First-principles data

Ca2Pd3Si5 (space group Ibam)
functional: r²SCAN
remark: metallic, and in good metals electrons carry most of the heat
bulk-to-shear modulus ratio: 2.52
compressional wave velocity: 5.77 km s⁻¹
speed of sound (transverse waves): 2.94 km s⁻¹
average sound velocity: 3.29 km s⁻¹
θD: 380 K
theoretical minimum κL: 0.97 W/m-K

Ta2O5 (space group C2/m)
functional: r²SCAN
remark: doubtful: a label or description may not fit the structure that was computed
static k value: 18
lab value: Ta2O5 (amorphous): static permittivity 25

chalcopyrite MgGeP2, H_{i} center, at the allowed chemical potentials that minimize its formation energy
functional: r²SCAN with HSE06 band edges
defect formation energy ΔHD,q (q = +1, EF = EV): 0.45 eV
defect formation energy ΔHD,q (q = 0, EF = EV): 2.22 eV
defect formation energy ΔHD,q (q = -1, EF = EV): 3.44 eV

BaAg2SiTe3S (space group Cm)
functional: HSE06+SOC
thermoelectric power of the undoped crystal at 900 K: -33 uV/K

Ba(110)/Nb2C(01−11)
functional: r²SCAN+rVV10
work of interfacial separation per unit area: 1.72 J m⁻²
Wad (capped at 2γ_metal): 0.80 J m⁻²
wetting angle: 0 degrees
separation between the metal and substrate slabs: 2.72 angstrom

Pd7AgGe2 (space group I4/mmm)
functional: r²SCAN
optical reflectivity R at 450 nm: 49 %
optical reflectivity R at 550 nm: 54 %
optical reflectivity R at 633 nm: 61 %
optical reflectivity R at 650 nm: 62 %

Rb2AgU3Se8 (space group Cm)
functional: r²SCAN+rVV10
average Bader volume per Rb atom: 29.3 Å3
average Bader volume per Ag atom: 21.0 Å3
average Bader volume per U atom: 20.4 Å3
average Bader volume per Se atom: 37.3 Å3

TlMgUBr6 (space group P-31c)
functional: r²SCAN+U
main component Vzz of the EFG tensor at Br: -10.8 ×10²¹ V/m²
asymmetry parameter η of the Br EFG tensor: 0.41
unsigned quadrupole coupling constant (QCC) of Br: 80.8 MHz
position of the highest-frequency peak in the bromine NQR spectrum: 41.5 MHz